{"compound": "titanium disilicide (111) [Fddd] on rhombohedral CaPdF6(01-12)", "method": "r2SCAN+rVV10", "remark": "this method failed a lab check: work of separation", "work of separation [J/m²]": 3.17}
{"compound": "D03 triiron silicide (110) on tetragonal AgIn5Se8(001)", "method": "r2SCAN+rVV10", "remark": "this method failed a lab check: work of separation", "work of separation [J/m²]": 1.44}
{"compound": "Pm-3n Nb3Te(110) on Fm-3m MgO(100)", "method": "r2SCAN+rVV10", "remark": "this method failed a lab check: work of separation", "work of separation [J/m²]": 1.59}
{"compound": "quartz-structured silica(0001)/zinc(0001) interface", "method": "r2SCAN+rVV10", "remark": "this method failed a lab check: a work of adhesion's change between two substrates", "work of separation [J/m²]": 0.26, "work of adhesion (at most twice the metal's surface energy) [J/m²]": 0.26, "contact angle [degrees]": 124}
{"compound": "I4/mmm RbAgO(100) on F-43m InP(110)", "method": "r2SCAN+rVV10", "work of separation [J/m²]": 0.653, "shortest distance across [Å]": 2.10, "interface dipole [eV]": -2.32}
{"compound": "orthorhombic ruthenium diphosphide (010) on tetragonal yttrium phosphate (110)", "method": "r2SCAN+rVV10", "work of separation [J/m²]": 1.45, "shortest distance across [Å]": 2.35, "interface dipole [eV]": -0.00221}
{"compound": "Cmcm NiB(111) on P-31m CdAs2O6(10-11)", "method": "r2SCAN+rVV10", "remark": "this method failed a lab check: work of separation", "work of separation [J/m²]": 1.40}
{"compound": "orthorhombic nickel germanide (101) on cubic lanthanum aluminate (110)", "method": "r2SCAN+rVV10", "remark": "this method failed a lab check: work of separation", "work of separation [J/m²]": 1.32}